[r2SCAN+rVV10] Ag3PuI2Cl6 (C2/m): unit cell volume (Z = 2) = 661.0 Å³
[r2SCAN meta-GGA] Bi1 Ca1 H1 Na2 (P4/mmm): volume of the conventional unit cell = 112.6 Å³, number of formula units Z = 1
[r2SCAN meta-GGA] O3 Ra1 Tl1 (Pm-3m): unit cell volume (Z = 1) = 81.50 Å³, volume per atom = 16.30 Å³
[r2SCAN meta-GGA] C6 Hf3 N2 V4 Zr1 (Pm): unit cell volume = 169.3 Å³, number of formula units Z = 1